Calculated properties

With HSE06 + spin-orbit coupling, we obtain for negative charge carriers (e⁻) in AsCdSbSn (space group Cc, #9) a highest power factor over relaxation time (with a coefficient of at least 100 microvolt per K, 600 K) of 1.4 ×10¹⁰ W/(m K² s) and a highest power factor over relaxation time (with a coefficient of at least 100 microvolt per K, 900 K) of 3.3 ×10¹⁰ W/(m K² s). Calculations on Al8La3Mg (space group R3m, #160) with r²SCAN yield a volume of 21.6 Å³ per atom. Calculations on the (111) surface of BaLaRh4 (space group F-43m) (ending in Ba over 3 Rh and, on the other side, ending in Rh over La) with r²SCAN yield a mean surface energy of 1.20 J/m² and a mean tensile surface stress averaged over directions of 3.3 N/m. Calculations on SrMg2(AsO4)2 (space group P-1) with r²SCAN yield a mean on site force constant (Sr) of 98 N/m, a mean on site force constant (Mg) of 173 N/m, a mean on site force constant (As) of 814 N/m and a mean on site force constant (O) of 269 N/m. Calculations on CeSe2Tl (space group R-3m, #166) with r2SCAN+rVV10 yield an electrons per atom (filled shells, Se 4p) of 4.6 and a band centre from the valence band top (filled shells, Se 4p) of -2.73 eV. Calculations on CuLi4O6Te (space group C2, #5) with r2SCAN+U yield a mean Bader charge (Li) of 0.90 e, a mean Bader charge (Cu) of 1.19 e, a mean Bader charge (Te) of 3.39 e and a mean Bader charge (O) of -1.37 e. Calculations on AgLa4Y (space group P4/mmm, #123) with r²SCAN yield a bulk modulus of 31 GPa. With r²SCAN, we obtain for GeNi6Zn (space group P-6m2, #187) a density of 9.213 g/cm³, a mean distance to the nearest neighbour of 2.483 Å, a lattice constant a of 5.016 Å, a lattice constant c of 4.055 Å and a mean distance from the Ge site to its 12 nearest neighbours of 2.505 Å. With r²SCAN, we obtain for Rh5V3 (space group Amm2, #38) (remark: metallic, and in good metals electrons carry most of the heat) an electronic thermal conductivity by Wiedemann Franz at 300 K of 13 W/(m K), a bulk over shear modulus of 2.17, a longitudinal sound speed of 6.31 km/s, a transverse sound speed of 3.37 km/s, a mean sound speed of 3.76 km/s, a Debye temperature of 471 K and a minimum lattice thermal conductivity of 1.3 W/(m K). Calculations on NaDyPd6O8 (space group Pm-3) with r²SCAN yield an interband ε2 (3 eV) of 9.8 and an interband ε2 (5 eV) of 3.1. Calculations on As3MgRh6Si (space group P-6m2, #187) with r²SCAN yield a mean Bader charge (Mg) of 1.65 e, a mean Bader charge (Rh) of -0.34 e, a mean Bader charge (Si) of 0.84 e and a mean Bader charge (As) of -0.15 e. Calculations on Nb_{Dy} in DyNbO4 (space group I41/a, #88) with HSE (remark: 4f levels left out) yield a transition level above valence band (+2/+1) of 3.32 eV, a transition level below conduction band (+2/+1) of 2.14 eV, a transition level above valence band (+1/0) of 4.11 eV and a transition level below conduction band (+1/0) of 1.34 eV.